Calculated properties

Cu2Ag3Se4 (P-1, No. 2) was studied in r2SCAN, where its E_above_hull equals 84 meV/atom, its energy of cohesion equals 3.02 eV/atom, its electronic density of states at the Fermi level N(E_F) equals 0.59 per eV per atom, its bare electronic specific heat coefficient γ equals 12.51 mJ/(mol K²) and its ρ_calc equals 6.47 g cm⁻³. Li2CsBS3 (Pnma, No. 62) was studied in r2SCAN+rVV10, harmonic, where its phonon ω_max (r2SCAN+vdW) equals 902 cm-1, its lattice vibrational entropy at T = 298 K calculated with vdW-corrected r2SCAN equals 197.4 J/(mol K) and its largest imaginary phonon frequency from dispersion-corrected r2SCAN (given as negative, 0 if none) equals 0 cm-1. BaSnB2O6 (R-3, No. 148) was studied in r2SCAN, where its phonon entropy at 50 K equals 17 J/(mol K), its phonon entropy at 100 K equals 53 J/(mol K), its phonon entropy at 200 K equals 123 J/(mol K), its phonon entropy at 298 K equals 180 J/(mol K), its phonon entropy at 600 K equals 312 J/(mol K) and its phonon entropy at 1000 K equals 427 J/(mol K). Fe5B2Ga (I4/mcm) was studied in PBEsol+DMFT, where its electronic specific heat coefficient equals 124.40 mJ/(mol K²). V7Cr (I4/mmm) was studied in PBEsol+DMFT, where its electronic specific heat coefficient equals 38.984 mJ/(mol K²). Within r2SCAN, HoRu2Ge2 (I4/mmm) is found to have an E_above_hull of 0.0 meV/atom, an electronic density of states at the Fermi level N(E_F) of 0.43 per eV per atom, a bare electronic specific heat coefficient γ of 5.10 mJ/(mol K²) and a ρ_calc of 9.74 g cm⁻³. Within PBEsol+DMFT, ZrNbN2 (P-6m2, No. 187) is found to have an electronic specific heat coefficient of 3.376 mJ/(mol K²). Within PBEsol+DMFT, RhSrGeSi2 (I4mm, No. 107) is found to have an electronic specific heat coefficient of 4.765 mJ/(mol K²). Y4RuBi (C2/c) was studied in r2SCAN, where its E_above_hull equals 50 meV/atom, its energy of cohesion equals 4.72 eV/atom, its electronic density of states at the Fermi level N(E_F) equals 0.77 per eV per atom, its bare electronic specific heat coefficient γ equals 10.86 mJ/(mol K²), its ρ_calc equals 6.42 g cm⁻³ and its formation energy E_f calculated with spin–orbit coupling (SOC) equals -0.527 eV/atom. KAl2(PO4)2F·4H2O (Pba2) was studied in r2SCAN+rVV10, where its heat capacity at constant volume (50 K) equals 42 J/(mol K), its heat capacity at constant volume (100 K) equals 122 J/(mol K), its heat capacity at constant volume (200 K) equals 255 J/(mol K), its heat capacity at constant volume (298 K) equals 343 J/(mol K), its heat capacity at constant volume (600 K) equals 481 J/(mol K) and its heat capacity at constant volume (1000 K) equals 551 J/(mol K). Ru2LaGeSi (I4mm, No. 107) was studied in PBEsol+DMFT, where its electronic specific heat coefficient equals 5.405 mJ/(mol K²). Within r2SCAN, La5Ge3N (I4/mcm) is found to have an E_above_hull of 26 meV/atom, an energy of cohesion of 5.08 eV/atom, an electronic density of states at the Fermi level N(E_F) of 0.08 per eV per atom, a bare electronic specific heat coefficient γ of 1.80 mJ/(mol K²) and a ρ_calc of 6.17 g cm⁻³. amorphous N28Ti28Mg23Cu21 was studied in r2SCAN (remark: a learned potential made the glass; the alloy has partly unmixed; some cells are partly ordered), where its vibrational entropy at 300 K equals 2.87 k_B per atom and its zero-point vibrational energy (ZPVE) equals 54.2 meV/atom. Within r2SCAN+rVV10, Cs2S3 (Cmc21, No. 36) is found to have a heat capacity at constant volume (50 K) of 62.5 J/(mol K), a heat capacity at constant volume (100 K) of 90.5 J/(mol K), a heat capacity at constant volume (200 K) of 109.5 J/(mol K), a heat capacity at constant volume (298 K) of 116.5 J/(mol K), a heat capacity at constant volume (600 K) of 122.5 J/(mol K) and a heat capacity at constant volume (1000 K) of 124.0 J/(mol K). Ga3Pt4La2Ca (P-4m2, No. 115) was studied in r2SCAN, where its E_above_hull equals 91 meV/atom, its energy of cohesion equals 5.13 eV/atom, its electronic density of states at the Fermi level N(E_F) equals 0.66 per eV per atom, its bare electronic specific heat coefficient γ equals 15.5 mJ/(mol K²), its ρ_calc equals 10.41 g cm⁻³ and its formation energy E_f calculated with spin–orbit coupling (SOC) equals -0.989 eV/atom. BaSr3In2 (Pmc21) was studied in r2SCAN, where its E_above_hull equals 10 meV/atom, its energy of cohesion equals 2.46 eV/atom, its electronic density of states at the Fermi level N(E_F) equals 0.57 per eV per atom, its bare electronic specific heat coefficient γ equals 8.04 mJ/(mol K²) and its ρ_calc equals 4.24 g cm⁻³.